PBEsol run on tetragonal WSiC₂ (space group P4̄m2) finished: density = 8.432 g/cc, mean distance to the closest neighbouring atom = 1.933 angstrom, a = 3.152 angstrom, length of lattice vector c = 9.354 angstrom, avg. NN distance at the W site (4 neighbors) = 2.024 angstrom
rev-vdW-DF2 run on orthorhombic In(NO₂)Cl₂ (space group Imm2) finished: density = 3.22 g/cc
PBE run on BaCu2GaS4 (space group Ama2) finished: density = 4.25 g/cc, energy above the lowest-energy combination of other phases = -1 meV per atom, atomisation energy per atom = 3.85 eV per atom, electronic DOS g(E_F) = 0.92 per eV per atom
r2SCAN run on monoclinic K₃Sc₂V₃O₁₂ (space group C2/c) finished: density = 2.96 g/cc, energy above the lowest-energy combination of other phases = 9 meV per atom, atomisation energy per atom = 5.80 eV per atom
r2SCAN run on orthorhombic ordered Sn₀.₅Ge₀.₅ (space group Pmma) finished: density = 5.506 g/cc, mean distance to the closest neighbouring atom = 2.599 angstrom, a = 4.314 angstrom, lattice constant b = 4.338 angstrom, length of lattice vector c = 6.168 angstrom, avg. NN distance at the Sn site (4 neighbors) = 2.719 angstrom
r2SCAN run on CmAu2Ge2 (space group P21/m) finished: density = 12.80 g/cc, atomisation energy per atom = 4.15 eV per atom, electronic DOS g(E_F) = 0.29 per eV per atom
r2SCAN+rVV10 run on rhombohedral CaI₂ (calcium iodide) (space group R3̄m) finished: density = 4.02 g/cc, energy above the lowest-energy combination of other phases = -702 meV per atom, atomisation energy per atom = 3.55 eV per atom [measured: CaI2 (P-3m1): density 3956 kg/m³ (298 K), cohesive energy 227.5 kcal/mol, or 3.288 eV per atom (298 K)]
PBE run on rhombohedral Ti₅B₂C₄ (space group R3̄m) finished: density = 4.78 g/cc, atomisation energy per atom = 7.28 eV per atom, electronic DOS g(E_F) = 0.16 per eV per atom
PBE run on NiAs-type titanium monotelluride finished: density = 6.82 g/cc, energy above the lowest-energy combination of other phases = 110 meV per atom, atomisation energy per atom = 4.46 eV per atom, electronic DOS g(E_F) = 0.78 per eV per atom
PBE run on cubic NaCd₃ (space group Pm3̄m) finished: density = 6.24 g/cc, energy above the lowest-energy combination of other phases = 34 meV per atom, atomisation energy per atom = 0.90 eV per atom, electronic DOS g(E_F) = 0.38 per eV per atom
r2SCAN run on tetragonal LiSn₃ (space group I4/mmm) finished: density = 6.13 g/cc, energy above the lowest-energy combination of other phases = 123 meV per atom, atomisation energy per atom = 2.88 eV per atom, electronic DOS g(E_F) = 0.37 per eV per atom
r2SCAN run on hexagonal Li₃NiNCl (space group P6̄m2) finished: density = 1.61 g/cc, energy above the lowest-energy combination of other phases = 163 meV per atom, atomisation energy per atom = 3.38 eV per atom, electronic DOS g(E_F) = 0.18 per eV per atom
PBE run on cubic InTaF₆ (space group Fm3̄m) finished: density = 3.17 g/cc, atomisation energy per atom = 5.12 eV per atom
PBE run on As (space group Cmmm) finished: density = 6.04 g/cc, energy above the lowest-energy combination of other phases = 171 meV per atom, atomisation energy per atom = 2.80 eV per atom, electronic DOS g(E_F) = 0.46 per eV per atom [measured: As (R-3m): cohesive energy 2.96 eV per atom (experimental); As (rhombohedral, R-3m): density 5780 kg/m³]
r2SCAN+rVV10 run on monoclinic Zn₃Te₂Br₂ (space group Cm) finished: density = 4.96 g/cc, energy above the lowest-energy combination of other phases = 54 meV per atom, atomisation energy per atom = 2.54 eV per atom
r2SCAN+U run on Co3Fe9O16 (space group P2/m) finished: density = 5.24 g/cc, energy above the lowest-energy combination of other phases = 5 meV per atom, electronic DOS g(E_F) = 0.10 per eV per atom
r2SCAN run on CsMnO4 (space group I41/amd) finished: density = 3.64 g/cc, energy above the lowest-energy combination of other phases = 3 meV per atom, atomisation energy per atom = 4.14 eV per atom [measured: CsMnO4 (orthorhombic, Pnma): density 3.579 g/cm³]
r2SCAN+U run on cubic RbK₂CrF₆ (space group Fm3̄m) finished: density = 3.04 g/cc
r2SCAN run on orthorhombic TlI (thallium iodide) (space group Cmcm) finished: density = 6.84 g/cc, energy above the lowest-energy combination of other phases = -161 meV per atom, atomisation energy per atom = 2.42 eV per atom [measured: density 7.1 g/cm³ (yellow rhombic), cohesive energy 2.1 eV per atom]
r2SCAN run on tetragonal Na₂CuAlP₂ (space group P4̄m2) finished: density = 3.09 g/cc, energy above the lowest-energy combination of other phases = 12 meV per atom, atomisation energy per atom = 3.30 eV per atom
r2SCAN+rVV10 run on tetragonal TlBi₂O₄Br (space group P4/nbm) finished: density = 9.23 g/cc, energy above the lowest-energy combination of other phases = -12 meV per atom, atomisation energy per atom = 3.74 eV per atom
r2SCAN+rVV10 run on orthorhombic KBaSb (space group Pnma) finished: density = 4.10 g/cc, energy above the lowest-energy combination of other phases = 46 meV per atom, atomisation energy per atom = 2.96 eV per atom
r2SCAN+rVV10 run on CsTaSe3 (space group Pna21) finished: density = 6.06 g/cc, energy above the lowest-energy combination of other phases = -40 meV per atom, atomisation energy per atom = 4.63 eV per atom
PBE run on LuNb3H8 (space group Pm-3m) finished: density = 7.58 g/cc, energy above the lowest-energy combination of other phases = 39 meV per atom, atomisation energy per atom = 3.92 eV per atom, electronic DOS g(E_F) = 0.40 per eV per atom
r2SCAN run on orthorhombic yttrium orthoferrite (space group Pnma) finished: density = 5.71 g/cc, energy above the lowest-energy combination of other phases = 0 meV per atom, atomisation energy per atom = 6.27 eV per atom [measured: density 5.667 g/cm³ (perovskite, from unit-cell volume)]
r2SCAN run on cubic YRhTe (space group F4̄3m) finished: density = 7.72 g/cc, energy above the lowest-energy combination of other phases = -36 meV per atom, atomisation energy per atom = 5.19 eV per atom
r2SCAN+U run on LiFeSi2O6 (space group P21) finished: density = 1.36 g/cc, energy above the lowest-energy combination of other phases = 120 meV per atom
r2SCAN+rVV10 run on orthorhombic Rb₂LiBi (space group Cmcm) finished: density = 3.97 g/cc, energy above the lowest-energy combination of other phases = 1 meV per atom, atomisation energy per atom = 2.00 eV per atom
r2SCAN run on orthorhombic Na₄Ca₄La₂O₉ (space group Cmmm) finished: density = 3.88 g/cc, energy above the lowest-energy combination of other phases = 12 meV per atom, atomisation energy per atom = 5.20 eV per atom
r2SCAN run on Na6MnCl8 (space group Fm-3m) finished: density = 2.27 g/cc, energy above the lowest-energy combination of other phases = -4 meV per atom, atomisation energy per atom = 3.35 eV per atom
PBE run on rhombohedral Cs₂Rh₃Pb₅ (space group R3̄m) finished: density = 6.67 g/cc, energy above the lowest-energy combination of other phases = 23 meV per atom, atomisation energy per atom = 3.45 eV per atom, electronic DOS g(E_F) = 0.81 per eV per atom
r2SCAN+U run on Tl3MnCl5 (space group P63/mcm) finished: density = 5.70 g/cc, energy above the lowest-energy combination of other phases = 43 meV per atom